Computed values

Formula; Space group; Case; Functional; Remark; Result
platinum tin selenide (PtSnSe₄); P2/m; -; r2SCAN+rVV10; -; "elastic constant C44 9.3 GPa; elastic constant C55 16.2 GPa; elastic constant C66 50.2 GPa; elastic constant C15 7.5 GPa; elastic constant C25 -7.4 GPa; elastic constant C35 1.5 GPa"
potassium palladium antimonide (KPd₂Sb₂); C2/m; -; r2SCAN+rVV10; -; calculated fundamental gap including spin–orbit effects 0.00 eV
PbSnSe3; P4/mbm; -; LDA; -; density of states N(E) averaged over approximately E_F ± 0.2 eV 0.413 states/eV per atom
cesium neptunium oxide (CsNpO₄); P4/mmm; -; r²SCAN; -; "EFG tensor eigenvalue V_zz for Cs 0.40 ×10²¹ V/m²; asymmetry parameter η of the Cs EFG tensor 0.00; Cs quadrupolar coupling constant C_Q (absolute value) 0.033 MHz; highest nuclear quadrupole resonance frequency of cesium 0.007 MHz; EFG tensor eigenvalue V_zz for Np 109 ×10²¹ V/m²; asymmetry parameter η of the Np EFG tensor 0.00"
lanthanum palladium sulfide (La₂PdS₃); C2/c; -; r2SCAN+rVV10; -; "lattice vibrational free energy at 50 K 30 meV atom⁻¹; lattice vibrational free energy at 100 K 25 meV atom⁻¹; lattice vibrational free energy at 200 K 4 meV atom⁻¹; lattice vibrational free energy at 298 K -28 meV atom⁻¹; lattice vibrational free energy at 600 K -170 meV atom⁻¹; lattice vibrational free energy at 1000 K -416 meV atom⁻¹"
B2O3; P-4; -; r2SCANh; -; magnetization M 0.0 Bohr magnetons per atom
inverse Heusler Fe₂CoGa; -; -; GGA-PBE; -; formation enthalpy -0.1 eV per atom
NiPdSe2; Pnnm; -; r²SCAN; -; "ρ_calc 7.844 g/cm^3; nearest-neighbor distance averaged over all atoms 2.448 angstrom; mean Pd–neighbor distance (8 nearest neighbors) 2.677 angstrom; mean Ni–neighbor distance (8 nearest neighbors) 2.607 angstrom"
NaYI4; P2/m; -; r2SCAN+rVV10; -; "avg. Bader charge (Na) 0.86 e; avg. Bader charge (Y) 1.98 e; avg. Bader charge (I) -0.71 e"
WS2 on antimonene; -; -; r2SCAN+rVV10 with HSE06 band edges; -; conduction-band edge of the top layer above that of the bottom layer -0.375 eV
In₇NAs₆; R3m; -; GGA-PBEsol; -; formation enthalpy -0.1 eV per atom
skutterudite rhodium triphosphide; -; Fe(Rh), 1 in 8; PET-OMat-S (machine-learned potential); -; energy of substitution 0.7 eV
LaNi₄Sn₂ intermetallic; I4/mcm; -; r²SCAN; -; "EFG tensor eigenvalue V_zz for La 18.1 ×10²¹ V/m²; asymmetry parameter η of the La EFG tensor 0.00; La quadrupolar coupling constant C_Q (absolute value) 90.2 MHz; highest nuclear quadrupole resonance frequency of lanthanum 19.3 MHz; EFG tensor eigenvalue V_zz for Ni -1.90 ×10²¹ V/m²; asymmetry parameter η of the Ni EFG tensor 0.09"
In₄PAs₂Sb; P4̄m2; -; PET-OMat-S (machine-learned potential); -; "VRH shear modulus G 23.74 GPa; E_VRH 60.92 GPa; second-order elastic constant C11 82.67 GPa; second-order elastic constant C12 21.43 GPa; second-order elastic constant C13 36.51 GPa; second-order elastic constant C33 66.51 GPa"
BaGe2O5; Cmce; -; r²SCAN; -; "Ba 5p electron count per atom (filled states) 5.9; VBM-referenced center of mass of the occupied Ba 5p partial DOS -10.49 eV; Ge 4s electron count per atom (filled states) 0.6; VBM-referenced center of mass of the occupied Ge 4s partial DOS -7.66 eV; Ge 4p electron count per atom (filled states) 1.0; VBM-referenced center of mass of the occupied Ge 4p partial DOS -4.55 eV"
silver aluminum sulfide (AgAl₅S₈); F4̄3m; (110) surface plane, terminated by S (out of AlS₂), with AlS (out of AlS₂) and AgAl₃S₄ beneath, from the bulk band edges; r²SCAN; -; surface electron affinity (EA) 3.9 eV
magnesium zinc nitride (MgZn₂N₂); P3̄m1; Znᵢ; r2SCAN with HSE06 band edges; further charges may be stable; "transition level ε(+2/+1) measured from the VBM 1.44 eV; transition level ε(+2/+1) measured down from the CBM 0.01 eV; transition level ε(+1/0) measured from the VBM 1.45 eV; transition level ε(+1/0) measured down from the CBM 0.00 eV"
barium cobalt tin oxide (BaCo₂Sn₂O₇); C2/m; -; r2SCAN+U shifted to the HSE06 gap; -; "calculated optical absorption onset relative to E_g 0.99 eV; direct absorption edge (α = 10 μm⁻¹) 4.31 eV; α_dir(589 nm) 0.00 per μm; theoretical maximum power conversion efficiency of a 0.5 μm thick solar cell from direct absorption 3.1 %"
cobalt aluminum boride (Co₂AlB₂); Cmmm; -; r²SCAN; -; "chroma C* 4; L* 69; a* 3; CIELAB yellow-blue coordinate b* 2; plasma energy (minimum over polarisation directions) 2.52 eV; second-highest principal plasma energy divided by the highest 0.97"
calcium hydride iodide; -; sheet; GGA-PBEsol; -; ionisation energy 6.5 eV
thorium hexaboride; Pm3̄m; -; r2SCAN+SOC; The undoped crystal's own electrons and holes change the coefficient by 10 μV/K or more up to 10²¹ per cm³ at 300 K, up to 10²¹ at 600 K and up to 10²¹ at 900 K, and the second set's often at heavier doping and lower temperature too. Those values, of which some even have their sign reversed, hang on the overlap, and on giving electrons and holes the same relaxation time. r2SCAN can close a real gap; "intrinsic conductivity normalised by the relaxation time τ at room temperature 850 ×10¹⁸ per Ω m s; intrinsic conductivity normalised by the relaxation time τ at 600 K 850 ×10¹⁸ per Ω m s; intrinsic conductivity normalised by the relaxation time τ at 900 K 840 ×10¹⁸ per Ω m s"
cadmium mercury zinc telluride (CdHg₂Zn₃Te₆); Cm; neutral Cd(Hg) (site 2 of 2), 36-atom cell, from the pure elements; r2SCAN+SOC; doubtful: it includes the strain energy of another functional's geometry; formation enthalpy -0.7 eV
K2Y(CO3)(PO4); P21/m; -; r²SCAN; -; "avg. Bader vol. (K) 19.8 Å3; avg. Bader vol. (Y) 13.2 Å3; avg. Bader vol. (C) 3.5 Å3; avg. Bader vol. (P) 2.9 Å3; avg. Bader vol. (O) 17.5 Å3"
uranium iridium silicide (UIrSi₃); I4mm; -; optB86b-vdW; -; "density of states N(E) averaged over approximately E_F ± 0.4 eV 1.309 states/eV per atom; degree of spin polarisation around E_F 64.42 %; max. atomic spin moment m_s 1.978 μB"
K2Nd2US6; C2/m; -; r2SCAN+rVV10; 4f levels left out; "calculated smallest valence-to-conduction band separation at the same k-point 0.85 eV; calculated fundamental gap including spin–orbit effects 0.71 eV"
Sc3InAl2N6; P-3m1; -; HSE06; -; calculated band gap 2.3 eV
LaFe₃Pt₂ intermetallic; P6/mmm; (213̄1) surface plane; r²SCAN; -; specific surface energy 1.5 J/m2
ZnGa₂GeN₄; I4̄2m; v(Zn); r2SCAN with HSE06 band edges; -; PL FWHM (300 K, electron capture, initial charge -1) 0.47 eV
HfNi2Si2; I4/mmm; -; SG4; -; frequency of the lowest Γ-point optical mode (negative values denote imaginary frequencies) 141.8 cm⁻¹
TiV15O24; P1; -; r2SCAN+U; -; average volume per atom 10 Å³ per atom
calcium protactinium plutonium nitride (Ca₂PaPuN₄); P2/m; -; r²SCAN; -; "Pa 6d electron count per atom (filled states) 2.0; mean energy of the filled protactinium 6d states measured from the Fermi level -3.91 eV; Pa 5f electron count per atom (filled states) 1.5; mean energy of the filled protactinium 5f states measured from the Fermi level -2.80 eV; Pu 6d electron count per atom (filled states) 1.6; mean energy of the filled plutonium 6d states measured from the Fermi level -3.52 eV"
La₃NiPd₂Sn₃ intermetallic; P6̄2m; -; r²SCAN; -; "Pd 4d electron count per atom (filled states) 9.2; mean energy of the filled palladium 4d states measured from the Fermi level -3.55 eV; Sn 5s electron count per atom (filled states) 1.4; mean energy of the filled tin 5s states measured from the Fermi level -7.62 eV; Sn 5p electron count per atom (filled states) 2.8; mean energy of the filled tin 5p states measured from the Fermi level -2.71 eV"